Computed values

Calculations on Bi2MgMnS4Br2 (space group C2/m) with DFT-r2SCAN yield a distance to the next valence band of its spin of 0.21 eV.
Calculations on Y3AlVS7 (space group P63) with DFT-r2SCAN yield a distance to the next valence band of its spin of 0.26 eV.